Computed values

| Formula | Space group | Case | Theory | Remark | Result |
|---|---|---|---|---|---|
| GaAlO3 | R32 | holes | HSE06+SOC | - | Seebeck coefficient at 900 K and a carrier concentration of 1e+18 cm⁻³ 870 μV/K; Seebeck coefficient at 900 K and a carrier concentration of 1e+19 cm⁻³ 672 μV/K; Seebeck coefficient at 900 K and a carrier concentration of 1e+20 cm⁻³ 474 μV/K; Seebeck coefficient at 900 K and a carrier concentration of 1e+21 cm⁻³ 278 μV/K |
| dysprosium(III) oxide | Ia-3 | B_O | DD-RSH-CAM | further charges may be stable | zero-phonon energy for hole capture at a centre of charge +2 4.67 eV; relaxation energy for hole capture in charge state +2 0.94 eV; mean energy of the phonons coupled to hole capture by a centre of charge +2 57 meV; lower bound on the electron–phonon coupling strength (Huang–Rhys S) for hole capture at defect charge +2 16.5; classical hole capture barrier from the configuration coordinate diagram (initial charge +2) 3.68 eV; emission maximum assuming radiative hole capture by a center of charge +2 3.73 eV |
| ordered YSc0.5In0.5N2 | Cmmm | v_In (q = 0), 32-atom supercell | RS-DDH | doubtful: a hybrid seldom loses a moment, so this one has probably kept a false state from its start | calculated largest gap near E_F 1.405 eV; calculated E_gap (HOMO-LUMO) 0.000 eV; total magnetic moment per cell 0.000 μ_B; maximum local spin moment 0.000 μ_B |
| ZrUK2S4 | P2/m | - | r²SCAN | - | principal EFG component V_zz at the Zr site -1.74 ×10²¹ V/m²; η_Q(Zr) 0.79; abs(C_Q) for Zr 7.39 MHz; maximum zirconium nuclear quadrupole resonance (NQR) frequency 2.02 MHz |